{"formula": "TaVF7", "sg": "R3, #146", "xc": "r²SCAN+U", "remark": "the magnetic order is undecided", "magnetic moment per atom [μB per atom]": 0.33}
{"formula": "delta-Al3Ni2", "sg": "P-3m1", "xc": "r²SCAN", "electronic density of states near the Fermi level (within about 0.2 eV) [states/eV per atom]": 0.235}
{"formula": "α-FeF3", "xc": "PBE", "theoretical band-gap energy [eV]": 1.83}
{"formula": "CaTcSiO5", "sg": "C2/c, #15", "xc": "r²SCAN", "maximum on-site magnetic moment [Bohr magnetons]": 1.49, "net magnetization [T]": 0.00, "energy gain of the FM state over the most stable alternative spin configuration [meV per magnetic atom]": -172}
{"formula": "KVS2", "sg": "I-42d, #122", "xc": "PBE", "average volume per atom [Å³/atom]": 26.9}
{"formula": "ordered Zr0.5Ti0.5N", "sg": "P4/mmm, #123", "xc": "PBEsol", "ρ(300 K) for 8 nm × 8 nm wire [μΩ·cm]": 22.4}
{"formula": "SnBrF", "sg": "Ama2, #40", "xc": "r²SCAN", "magnetic moment per atom [μB per atom]": 0.00}
{"formula": "Ga7AlP2As6", "sg": "R3, #146", "case": "+2.4% (0001) biaxial strain", "xc": "PBEsol", "E_strained − E_unstrained [meV/atom]": 10.64, "mean in-plane stress (negative in compression) [GPa]": 3.453}